With r2SCAN meta-GGA, we obtain for monoclinic AlZnCu₄ in C2/m, #12 a min. internuclear distance of 2.547 angstrom. With DFT (PBEsol), we obtain for monoclinic SrTeF₆ in C2/m, #12 a min. internuclear distance of 2.079 angstrom.